Calculated properties

As1 H1 Sr2 in P2_1/c, no. 14
functional: r2SCAN+rVV10
effective mass of holes at an angle of 14° to [10−1]: 0.45 mₑ
m*_h,b: 0.77 mₑ
effective mass of holes at an angle of 16° to [101]: 4.1 mₑ

Br6 Ir1 Li1 Na2 in R3, no. 146
functional: r2SCAN+rVV10
basal-plane hole effective mass: 3.6 mₑ
hole effective mass along c: 4.1 mₑ